Simulation summary

We ran AM05 on AlGaCdSc (space group Pmmm) and found that its unit cell volume is 71.99 Å³, its number of atoms in the cell is 4 and its volume per atom is 18.00 Å³.

We ran PET-MAD-S 1.6 (machine-learned potential) on NbSi2C3 (space group P3m1) and found that its unit cell volume is 139.1 Å³, its number of atoms in the cell is 12 and its volume per atom is 11.59 Å³.

We ran PET-OMAD-S (machine-learned potential) on NaHZnSiO4 (space group P212121) and found that its unit cell volume is 370.4 Å³ and its number of formula units Z is 4.

When AgNaCsH3 (space group P21/m) is calculated with DFT-r2SCAN, the unit cell volume is 248.6 Å³, the number of atoms in the cell is 12 and the volume per atom is 20.72 Å³.